compound & space group & theory & remark & result \\
\hline
barium magnesium platinum silicide (BaMg$_{2}$PtSi) & I4mm & r2SCAN & - & unit cell volume 234.3 Å³; number of formula units Z 2 \\
intermetallic WAg$_{8}$ & I4/mmm & HSE06 & - & unit cell volume (Z = 2) 314.8 Å³ \\
Cu4P2BrCl & I-4 & PBEsol & - & unit cell volume 299.4 Å³; number of atoms in the cell 16 \\
intermetallic FeMn$_{2}$Ni & P4/mmm & PBE & not the ground state; doubtful & unit cell volume 43.98 Å³; number of formula units Z 1 \\
Sr2AlNbO6 & Fm-3m & GAM & - & unit cell volume 488.3 Å³; number of formula units Z 4 \\
Pt$_{2}$SeS & P-4m2 & HSE06 & - & unit cell volume 80.28 Å³; number of atoms in the cell 4; volume per atom 20.07 Å³ \\
Cr3Si-type NiV$_{3}$ & - & PBEsol & - & unit cell volume 98.67 Å³; number of atoms in the cell 8 \\
lanthanum zirconium oxide (La$_{2}$ZrO$_{5}$) & R-3m & r2SCAN & - & unit cell volume (hexagonal axes) 333.6 Å³; number of atoms in the cell 24; volume per atom 13.90 Å³ \\